Calculated properties

compound, symmetry, theory, result
Pb3P2Se6, P-3, r2SCAN, unit cell volume 317.7 Å³; number of formula units Z 1
triclinic K4Ni3O6, P1, r²SCAN+U, unit cell volume 211.1 Å³; number of atoms in the cell 13